Computed values

| crystal | symmetry | theory | imaginary part of the dielectric constant due to interband transitions at 0.5 eV | imaginary part of the dielectric constant due to interband transitions at 0.75 eV | imaginary part of the dielectric constant due to interband transitions at 1 eV | imaginary part of the dielectric constant due to interband transitions at 1.25 eV | imaginary part of the dielectric constant due to interband transitions at 1.5 eV | imaginary part of the dielectric constant due to interband transitions at 2 eV |
|---|---|---|---|---|---|---|---|---|
| monoclinic Ac$_4$B$_4$Br$_5$ | C2/m | r2SCAN+rVV10 | 2.4 | 15 | 7.8 | 3.2 | 2.8 | 3.4 |